tetragonal LiBaAuSbAs (P4/nmm, No. 129) by r2SCAN meta-GGA -> volume of the unit cell (10 atoms) 246.2 Å³, volume per atom 24.62 Å³
monoclinic Zn3GaN3 (P21/c, No. 14) by r2SCAN meta-GGA -> volume of the unit cell 325.1 Å³, number of formula units Z 4
cubic antiperovskite Ca3SiO by MACE-MPA-0 (machine-learned potential) -> volume of the unit cell (5 atoms) 108.3 Å³
tetragonal SnNI (P4/nmm, No. 129) by optB88-vdW -> volume of the unit cell (Z = 2) 146.3 Å³
cubic Ag3Zn (Pm-3m, No. 221) by r2SCAN meta-GGA -> volume of the unit cell (Z = 1) 65.98 Å³, volume per atom 16.50 Å³
monoclinic Al(SeO3)2·2H2O (P21/c, No. 14) by r²SCAN+rVV10 -> volume of the unit cell 322.8 Å³, number of atoms in the cell 30
trigonal LiSc2CCl2 (P-3m1, No. 164) by r2SCAN meta-GGA -> volume of the unit cell (Z = 1) 95.22 Å³
full-Heusler HfNi2Sn (Fm-3m, No. 225) by CHGNet 0.3.0 (machine-learned potential) -> volume of the unit cell 247.5 Å³, number of atoms in the cell 16